Within r²SCAN with HSE06 band edges, a vanadium interstitial in AlVO4 (C2/m) (remark: further charges may be stable) is found to have a (+2/+3) thermodynamic transition level above the valence band edge of 2.27 eV and a (+2/+3) thermodynamic transition level below the conduction band edge of 1.60 eV.